First-principles data

| crystal | symmetry | case | theory | remark | result |
|---|---|---|---|---|---|
| ZrSnSe4 | Imm2 | sheet, 2 layers | vdW-DF2 | - | cleavage energy 0.28 J/m^2 |
| potassium niobium bromide (KNbBr6) | F-43m | - | r2SCAN+rVV10 | - | K 3p electron count per atom (filled states) 6.0; occupied K 3p band centre relative to the VBM -12.65 eV; Nb 4d electron count per atom (filled states) 3.6; Br 4p electron count per atom (filled states) 5.3; occupied Br 4p band centre relative to the VBM -1.73 eV |
| ordered Zr0.5Ti0.5N | P4/mmm | - | r2SCAN meta-GGA | - | 4d-projected local density of states at the Fermi level per eV per zirconium atom 0.37; 3d-projected local density of states at the Fermi level per eV per titanium atom 1.01; 2p-projected local density of states at the Fermi level per eV per nitrogen atom 0.11 |
| BeZn4Se5 | I-4m2 | - | HSE06 hybrid DFT | - | theoretical band gap 2.78 eV |
| yttrium rhodium fluoride (YRhF6) | R-3 | at 600 K | r2SCAN meta-GGA | - | lattice thermal conductivity 1.5 W/m·K; isotopically pure lattice thermal conductivity 1.5 W/m·K; κph with boundary scattering for 100 nm grains 1.4 W/m·K; phonon thermal diffusivity Dph 0.57 mm²/s; constant-volume volumetric heat capacity ρc_v 2.69 MJ/(m³ K); heat-capacity-weighted mean anharmonic linewidth relative to frequency (%) 8.0 |
| sodium nickel oxide (Na2NiO2) | Cmc21 | at 300 K | r2SCAN+U | - | wavenumber below which modes carry 50% of the heat in a polycrystal with 100 nm grains 125 cm⁻¹; wavenumber below which modes carry 90% of the heat in a polycrystal with 100 nm grains 284 cm⁻¹ |
| defect chalcopyrite ZnGa2S4 | I-4 | (100) surface, ending in half a plane of S over ZnGa2 | r2SCAN meta-GGA | - | surface energy per unit area 0.62 J/m^2 |
| MnFe4Ga intermetallic | P-3m1 | - | r2SCAN meta-GGA | - | net magnetic moment μ 2.18 Bohr magnetons per atom |
| NiVO4 | C2/m | -1.5% uniaxial strain along [010] | DFT (PBEsol) | - | near-Fermi-level density of states (DOS, window half-width ≈ 0.4 eV) 0.364 states/eV per atom; spin polarization near the Fermi level 30.13 %; largest on-site spin moment 0.415 Bohr magnetons |
| AuOF | R-3 | - | r2SCAN+SOC | The holes are so heavy that they may hop rather than move in bands, which the calculation assumes | intrinsic conductivity per unit relaxation time (σ/τ) at T = 900 K 9.4e-05 ×10¹⁸ per Ω m s |
| LiTiRhPb intermetallic | F-43m | - | rMS-RPBEl | - | cell volume per atom 16.2 Å3/atom |
| ScGaSn intermetallic | Cmcm | - | r2SCAN meta-GGA | - | EFG Vzz (Sc) 0.30 ×10²¹ V/m²; ηQ(Sc) 0.36; absolute value of the nuclear quadrupole coupling constant of scandium 1.57 MHz; highest ν_NQR(Sc) 0.332 MHz; EFG Vzz (Ga) 0.50 ×10²¹ V/m²; ηQ(Ga) 0.23 |
| defect chalcopyrite zinc gallium selenide | - | mobile electrons | HSE06+SOC | - | highest power factor normalised by the relaxation time at room temperature 2.0 ×10¹⁰ W/(m K² s); highest power factor normalised by the relaxation time at 600 K 8.0 ×10¹⁰ W/(m K² s); highest power factor normalised by the relaxation time at 900 K 18 ×10¹⁰ W/(m K² s) |
| NiGeTe | Pmn21 | - | r2SCAN meta-GGA | - | volume-normalized absorption cross section of a small nanosphere in water (400–700 nm) 10 μm²/μm³; volume-normalized absorption cross section of a small nanosphere in water (700–1350 nm) 3.1 μm²/μm³ |
| ordered YInSe1.5S1.5 | P1 | - | SevenNet-0 (machine-learned potential) | - | Voigt–Reuss–Hill shear modulus 12.89 GPa; Young's modulus (Voigt–Reuss–Hill average) 35.75 GPa; max. Γ phonon freq. (computed cell) 279.3 cm⁻¹; enthalpy of mixing ΔH_mix from the R3c end members YInSe3 and YInS3 5.663 meV per atom; Poisson's ratio (Hill) 0.387; polycrystalline P-wave velocity 3.873 km s⁻¹ |
| potassium calcium nickel fluoride (K3CaNi2F9) | P-3m1 | - | r2SCAN+U | - | E_form -3.02 eV/atom |
| LiFe(SeO3)2 | I-42d | - | r2SCAN+U | - | electron effective mass m* 32.00 m_e |
| potassium titanium chloride (K2Ti3Cl9) | P-1 | - | r2SCAN+U+rVV10 | - | energy above hull (E_hull) 117 meV per atom; ρ_calc 2.51 g/cm3 |
| lanthanum nickel silicide (La4NiSi3) | Pmm2 | - | HSE06 hybrid DFT | - | theoretical band gap 0.00 eV |
| Ruddlesden–Popper bilayer strontium ruthenate | Ccce | (0 1 0) surface plane, terminated by O over Sr | r2SCAN meta-GGA | - | atom-projected moment m of the Ru atoms closest to the surface 1.12 Bohr magnetons |
| lithium bismuth selenide (Li3BiSe4) | I4/mmm | - | PET-MAD-S 1.6 (machine-learned potential) | - | E_form -0.73 eV/atom |
| Hf2TiSe4Te2 | - | two-dimensional (2D) nanosheet | optB88-vdW | doubtful | vacuum work function 5.27 eV |
| CaZnOS (calcium zinc oxysulfide) | P63mc | (10-10) surface plane | r2SCAN meta-GGA | - | surface energy per unit area 0.67 J/m^2 |
| Sr4Pd3In | Pmm2 | - | r2SCAN meta-GGA | - | E_form -0.57 eV/atom |